DFT results

Co16Si7BP8 (P1) was studied in DFT (r2SCAN), where its unit cell volume equals 355.5 Å³ and its number of atoms in the cell equals 32. AuNiS<sub>2</sub> (R-3m, no. 166) was studied in DFT-LDA, where its unit cell volume (hexagonal axes) equals 194.6 Å³, its number of atoms in the cell equals 12 and its volume per atom equals 16.22 Å³. EuCa<sub>2</sub>SnPb<sub>3</sub> (C2/c, no. 15) was studied in DFT (r2SCAN), where its unit cell volume equals 913.8 Å³, its number of formula units Z equals 4 and its volume per atom equals 32.64 Å³. Within optPBE-vdW, V<sub>2</sub>Rh<sub>2</sub>ZnIn (P4mm, no. 99) is found to have a unit cell volume of 94.96 Å³ and a number of atoms in the cell of 6. Zr<sub>3</sub>S<sub>2</sub>Te<sub>4</sub> (P3m1, no. 156) was studied in rev-vdW-DF2, where its unit cell volume (9 atoms) equals 246.8 Å³. scheelite-type CaMoO4 (I41/a) was studied in DFT (r2SCAN), where its unit cell volume (24 atoms) equals 310.8 Å³. Pb<sub>2</sub>Hg<sub>2</sub>SeTe<sub>3</sub> (P-4m2, no. 115) was studied in PET-OMAD-S (machine-learned potential), where its unit cell volume (8 atoms) equals 306.0 Å³ and its volume per atom equals 38.25 Å³. Ge<sub>4</sub>Sn<sub>4</sub>SeS<sub>3</sub>Te<sub>4</sub> (Pm, no. 6) was studied in DFT (PBEsol), where its unit cell volume equals 405.9 Å³, its number of atoms in the cell equals 16 and its volume per atom equals 25.37 Å³. BaAg2SnAs (I4mm) was studied in r2SCAN+rVV10, where its unit cell volume equals 247.8 Å³ and its number of atoms in the cell equals 10. AlBiO<sub>4</sub> (P-42<sub>1</sub>m, no. 113) was studied in SevenNet-0 (machine-learned potential), where its unit cell volume (12 atoms) equals 142.6 Å³. Within DFT (r2SCAN), CuAu5In (P21/m) is found to have a unit cell volume of 241.1 Å³ and a number of formula units Z of 2. fcc Ta was studied in DFT (r2SCAN), where its unit cell volume equals 74.66 Å³ and its number of atoms in the cell equals 4. Cu2ZnGeS4 (copper zinc germanium sulfide) (P-42m) was studied in DFT (r2SCAN), where its unit cell volume equals 148.1 Å³ and its number of formula units Z equals 1. CuZn7Ge7TaO24 (P1) was studied in r2SCANh, where its unit cell volume equals 374.8 Å³ and its number of formula units Z equals 1. Within GFN1-xTB (tight binding), SC16 GaAs is found to have a unit cell volume of 353.2 Å³, a number of atoms in the cell of 16 and a volume per atom of 22.07 Å³. Within DFT (r2SCAN), LiHfIrSi (F-43m, no. 216) is found to have a unit cell volume (Z = 4) of 231.6 Å³. Within DFT (r2SCAN), Si<sub>3</sub>Ge<sub>2</sub>Sn (P3m1, no. 156) is found to have a unit cell volume (12 atoms) of 278.8 Å³ and a volume per atom of 23.23 Å³. La<sub>2</sub>GaGe<sub>6</sub> (C2/m, no. 12) was studied in DFT (r2SCAN), where its unit cell volume (Z = 4) equals 798.1 Å³. Within r2SCAN+rVV10, LaY<sub>2</sub>TaO<sub>7</sub> (Cmcm, no. 63) is found to have a unit cell volume (Z = 4) of 601.0 Å³. Zr<sub>3</sub>GeO<sub>8</sub> (I-42m, no. 121) was studied in DFT (r2SCAN), where its unit cell volume (24 atoms) equals 264.0 Å³. Within DFT (r2SCAN), AgSnSeI (P3m1, no. 156) is found to have a unit cell volume (Z = 1) of 129.6 Å³ and a volume per atom of 32.40 Å³. Ge<sub>2</sub>In<sub>2</sub>Te<sub>5</sub> (P-3m1, no. 164) was studied in rev-vdW-DF2, where its unit cell volume equals 265.1 Å³ and its number of atoms in the cell equals 9. Mg<sub>4</sub>Pb (P-3m1, no. 164) was studied in r2SCAN-L, where its unit cell volume (5 atoms) equals 120.0 Å³. Within DFT (r2SCAN), Zr<sub>7</sub>N<sub>8</sub> (Fmm2, no. 42) is found to have a unit cell volume (Z = 16) of 3053 Å³ and a volume per atom of 12.72 Å³.